First-principles data

LDA predicts that cubic Nb6Pd16Al7 [Fm-3m, No. 225] has a cell volume of 1712 Å³, a number of atoms in the cell of 116 and a volume per atom of 14.76 Å³.

PBEsol predicts that tetragonal Li2RaGeSe4 [I-42m, No. 121] has a cell volume (Z = 2) of 415.2 Å³.